V7Co in I4/mmm, no. 139 by r2SCAN => avg. spin mag. moment per Co integration sphere 1.03 μ_B